## Hf3TaNi12 [P4/mmm]
r2SCAN results
permittivity at 633 nm (ε1): 20
permittivity at 633 nm (ε2): 40